DFT results

- SnPb5S5Te (P3m1): TM cell volume 328.4 Å³, number of atoms in the cell 12
- AgMn2S4 (Fd-3m): r²SCAN unit-cell volume (Z = 8) 1063 Å³
- Ga2NP (R3m): PET-MAD-S 1.6 (machine-learned potential) cell volume V (hexagonal axes) 187.4 Å³, number of atoms in the cell 12
- Ni2SmSb2 (P4/nmm): r²SCAN unit cell volume (10 atoms) 195.1 Å³
- Sn5La4Ge2 (P2/m): r²SCAN volume of the unit cell 314.5 Å³, number of atoms in the cell 11, volume per atom 28.59 Å³
- rock-salt InSe (Fm-3m): PBEsol+D3 unit cell volume 191.2 Å³, number of atoms in the cell 8
- GaSc2Y3Se6 (Cm): r²SCAN volume of the conventional unit cell (Z = 2) 554.4 Å³
- Co2ThCAs (Cmcm): r²SCAN unit cell volume 292.2 Å³, number of atoms in the cell 20, volume per atom 14.61 Å³
- OsMnVZr (F-43m): GGA-PBE cell volume (16 atoms) 238.6 Å³
- HgBrI (P-4m2): PBE+D3(BJ) cell volume V 219.7 Å³, number of formula units Z 2
- Ni3Pt3CoMn (P-4m2): LDA unit cell volume 96.55 Å³, number of formula units Z 1, volume per atom 12.07 Å³
- Gd2Cu2GeSn (P-6m2): GGA-PBEsol unit cell volume 121.7 Å³, number of formula units Z 1, volume per atom 20.28 Å³
- zinc-blende ZnS (F-43m): optB86b-vdW cell volume 157.8 Å³, number of formula units Z 4
- ScLuMgB6 (P-6m2): GGA-PBEsol cell volume V (Z = 1) 90.82 Å³
- Ir3Si2 (P-3m1): LDA volume of the conventional unit cell (Z = 1) 69.75 Å³
- MnCoY (Pmma): PET-OMat-S (machine-learned potential) unit cell volume (Z = 2) 105.0 Å³
- Ni2GaAs (Pmn21): MACE-MPA-0 (machine-learned potential) unit cell volume (Z = 2) 111.4 Å³
- β-lithium aluminide (Fd-3m): GGA-PBE unit-cell volume 258.2 Å³, number of formula units Z 8
- Co3FeMn2Si2 (P-4m2): r2SCAN+rVV10 unit cell volume 85.92 Å³, number of atoms in the cell 8
- Mn2GeO5 (C2/c): r2SCAN+U+rVV10 volume of the unit cell (Z = 4) 319.4 Å³
- Rh2ZrSc (Fm-3m): GGA-PBEsol unit cell volume 267.9 Å³, number of atoms in the cell 16, volume per atom 16.74 Å³
- Zn3Hg3Se4Te2 (Cm): SG4 unit cell volume 657.5 Å³, number of formula units Z 2
- TlGeSbBr6 (P312): WC cell volume V 315.7 Å³, number of atoms in the cell 9
- YbSi2O2N2 (P1): r²SCAN unit cell volume 339.9 Å³, number of formula units Z 4, volume per atom 12.14 Å³
- LiBiPb2O6 (R3): GGA-PBEsol unit cell volume (hexagonal axes) 419.0 Å³, number of atoms in the cell 30, volume per atom 13.97 Å³
- V2TaN3 (P63mc): r²SCAN volume of the conventional unit cell (12 atoms) 136.4 Å³, volume per atom 11.36 Å³
- Nb5B8Cl2 (R-3m): r²SCAN unit-cell volume (hexagonal axes) 512.1 Å³, number of formula units Z 3
- Mg3Cu2Mn3 (Immm): r²SCAN cell volume 259.8 Å³, number of atoms in the cell 16
- BiAgCs2F6 (Fm-3m): HSE06 volume of the conventional unit cell 849.2 Å³, number of formula units Z 4, volume per atom 21.23 Å³
- ordered Hf0.5Zr0.5Al3 (I4mm): GGA-PBEsol unit cell volume (16 atoms) 270.8 Å³
- VPr2B2 (P42/mnm): GGA-PBE cell volume V 391.6 Å³, number of formula units Z 4
- SnFe3Ge2 (P6/mmm): r²SCAN volume of the conventional unit cell (6 atoms) 94.02 Å³, volume per atom 15.67 Å³